LiNbO3(11-20) [R3c] covered by Ni(100) [Fm-3m] was studied in r2SCAN+rVV10 with HSE06 band edges (remark: this method failed a lab check: a barrier's change between two metals on one substrate), where its n-type SBH equals 1.32 eV and its p-type SBH equals 3.72 eV.
Within r2SCAN+rVV10 with HSE06 band edges, AlN(11-20) [P63mc] covered by Mo3Te4(10-11) [R-3] (remark: this method failed a lab check: a barrier's change between two metals on one substrate) is found to have an n-type SBH of 3.40 eV and a p-type SBH of 2.24 eV.
the Mg0.7Sc0.3O1.15/ML WSe2 interface was studied in r2SCAN with hybrid band edges (remark: a learned potential made the glass; this method failed its lab check), where its conduction band lineup (Mg0.7Sc0.3O1.15 measured from WSe2) equals 2.326 eV and its valence band lineup (WSe2 measured from Mg0.7Sc0.3O1.15) equals 1.719 eV.
Within r2SCAN+rVV10 with HSE06 band edges, Rh(111) on CaZrO3(001) (orthorhombic perovskite structure) is found to have an n-type SBH of 2.21 eV.
Within r2SCAN with HSE06 band edges, the ScIr/InAlP2(001) metal-semiconductor junction (remark: this method failed its lab check) is found to have an n-type SBH of 0.94 eV and a p-type SBH of 1.29 eV.
InSe(0001) [R3m] covered by Ta2N(0001) [P-31m] was studied in r2SCAN+rVV10 with HSE06 band edges (remark: this method failed a lab check: a barrier's change between two metals on one substrate), where its n-type SBH equals 0.62 eV and its p-type SBH equals 0.50 eV.
Within r2SCAN+rVV10 with HSE06 band edges, Zn(0001) in contact with Y2SiO5(001) (X2 oxyorthosilicate structure) is found to have an n-type SBH of 3.05 eV.
Within r2SCAN with HSE06 band edges, the GdB2/α-Ga2O3(0001) metal-semiconductor junction (remark: this method failed its lab check; 4f levels left out) is found to have an n-type SBH of 0.10 eV and a p-type SBH of 4.52 eV.